First-principles data

According to r²SCAN, tetragonal BaLaBi in No. 139 has a volume of the conventional unit cell (Z = 4) of 483.1 Å³.

According to AM05, tetragonal BaSrCa₄La₂Ni₂ in No. 139 has a volume of the conventional unit cell of 687.2 Å³ and a number of formula units Z of 2.

At the r²SCAN level, tetragonal LaPd₆Bi in No. 123 shows a volume of the conventional unit cell of 143.6 Å³ and a number of formula units Z of 1.

According to SevenNet-0+D3(BJ) (machine-learned potential), LuSc3S4F4 in I4mm has a volume of the conventional unit cell (24 atoms) of 337.3 Å³ and a volume per atom of 14.05 Å³.

At the r2SCAN+rVV10 level, hexagonal silver bismuth telluride (AgBiTe₂) in No. 186 shows a volume of the conventional unit cell of 259.3 Å³ and a number of atoms in the cell of 8.

According to r²SCAN, cubic RuPdAl₂ in No. 225 has a volume of the conventional unit cell of 216.6 Å³ and a number of formula units Z of 4.

At the PBE level, LaLuNb2O8 in I-4 shows a volume of the conventional unit cell of 318.9 Å³ and a number of atoms in the cell of 24.

According to vdW-DF2, rhombohedral strontium zinc oxide (SrZnO₂) in No. 166 has a volume of the conventional unit cell (hexagonal axes, 12 atoms) of 172.2 Å³.

According to MACE-MPA-0 (machine-learned potential), hexagonal lithium indium oxide (LiInO₂) in No. 194 has a volume of the conventional unit cell (8 atoms) of 112.0 Å³ and a volume per atom of 14.00 Å³.

At the GFN1-xTB (tight binding) level, trigonal SnSi₅ in No. 156 shows a volume of the conventional unit cell of 140.4 Å³ and a number of formula units Z of 1.

According to r2SCAN+U+rVV10, alpha-molybdenum trichloride in No. 12 has a volume of the conventional unit cell of 389.9 Å³, a number of atoms in the cell of 16 and a volume per atom of 24.37 Å³.

According to r2SCAN+rVV10, monazite-type CaSO4 in P21/c has a volume of the conventional unit cell (24 atoms) of 279.4 Å³.